ZnAl2S4(110)/K2S3(100) by r²SCAN+rVV10 with HSE06 band edges => barrier height for holes going from ZnAl2S4 to K2S3 -1.02 eV, barrier height for electrons going from K2S3 to ZnAl2S4 0.0232 eV
TiPtGe(100)/ZnGa2Te4(001), fit 2 by r²SCAN+rVV10 with HSE06 band edges => barrier height for holes going from TiPtGe to ZnGa2Te4 0.571 eV, barrier height for electrons going from ZnGa2Te4 to TiPtGe 0.537 eV
Bi2O2Te(103)/NaBr(100) by r²SCAN+rVV10 with HSE06 band edges => barrier height for holes going from Bi2O2Te to NaBr 2.20 eV
ZnGa2Te4(100)/Ba2In2O5(100) by r²SCAN+rVV10 with HSE06 band edges => barrier height for holes going from ZnGa2Te4 to Ba2In2O5 0.06 eV, barrier height for electrons going from Ba2In2O5 to ZnGa2Te4 -0.58 eV
HfSe3(001)/GeSb2Te4(0001) by r²SCAN+rVV10 with HSE06 band edges => barrier height for holes going from HfSe3 to GeSb2Te4 -0.69 eV
Cu2ZnGeS4(001)/SrWO4(001) by r²SCAN+rVV10 with HSE06 band edges => barrier height for holes going from Cu2ZnGeS4 to SrWO4 3.42 eV, barrier height for electrons going from SrWO4 to Cu2ZnGeS4 -0.87 eV
CaHI(001)/hexagonal BN(0001) by r²SCAN+rVV10 with HSE06 band edges => barrier height for holes going from CaHI to BN 0.188 eV, barrier height for electrons going from BN to CaHI -1.42 eV
ZnSe(100)/K2PtS2(011) by r²SCAN+rVV10 with HSE06 band edges => barrier height for holes going from ZnSe to K2PtS2 0.32 eV, barrier height for electrons going from K2PtS2 to ZnSe 0.26 eV
LaYO3(100)/hexagonal MoTe2(0001), fit 2 by r²SCAN+rVV10 with HSE06 band edges => barrier height for holes going from LaYO3 to MoTe2 -1.53 eV, barrier height for electrons going from MoTe2 to LaYO3 3.62 eV
Fm-3m CaO(100) on F-43m BeTe(110) by r²SCAN+rVV10 with HSE06 band edges => barrier height for holes going from CaO to BeTe -1.78 eV, barrier height for electrons going from BeTe to CaO 1.15 eV
cubic CdSe(100)/InP(100), fit 2 by r²SCAN+rVV10 => barrier height for holes going from CdSe to InP -0.11 eV
Pna21 CdP2(100) on P21/c TaON(100) by r²SCAN+rVV10 with HSE06 band edges => barrier height for holes going from CdP2 to TaON 2.55 eV, barrier height for electrons going from TaON to CdP2 1.59 eV
hexagonal MoS2(0001)/orthorhombic BaTiO3(100) by r²SCAN+rVV10 with HSE06 band edges => barrier height for holes going from MoS2 to BaTiO3 1.45 eV, barrier height for electrons going from BaTiO3 to MoS2 -0.62 eV
NiF2(110)/ZnPdF6(12-32) by r²SCAN+rVV10 with HSE06 band edges => barrier height for holes going from NiF2 to ZnPdF6 1.42 eV, barrier height for electrons going from ZnPdF6 to NiF2 3.50 eV
KF(100)/cubic LaAlO3(100) by r²SCAN+rVV10 with HSE06 band edges => barrier height for holes going from KF to LaAlO3 -3.78 eV, barrier height for electrons going from LaAlO3 to KF -0.253 eV
SrF2(110)/AlInN2(100) [wurtzite (11-20)] by r²SCAN+rVV10 with HSE06 band edges => barrier height for holes going from SrF2 to AlInN2 -4.47 eV, barrier height for electrons going from AlInN2 to SrF2 2.08 eV